DFT results

C24H32Br2N4O6 in P-1 by r²SCAN+rVV10 → single-crystal elastic constant C11 26.1 GPa, single-crystal elastic constant C12 9.9 GPa, single-crystal elastic constant C13 12.1 GPa, single-crystal elastic constant C22 19.7 GPa, single-crystal elastic constant C23 9.5 GPa, single-crystal elastic constant C33 17.9 GPa
LaIn2S4 in Cmcm by r2SCAN meta-GGA → S 3p orbital occupancy per atom 4.6, mean energy of the filled sulfur 3p states measured from the Fermi level -4.02 eV
YNaSSe in R3m, no. 160 by DFT (PBEsol) → E_f -1.80 eV/atom
IrTiSe4 in C2/m, no. 12 by r²SCAN+rVV10 → bulk modulus 41 GPa